First-principles data

r²SCAN+rVV10 gives Tl2PoSe4 (I-42d, no. 122) a unit cell volume (Z = 4) of 847.8 Å³.
PET-OMat-S (machine-learned potential) gives Ni5Pd2Pt2 (C2/m, no. 12) a unit cell volume (Z = 2) of 233.7 Å³.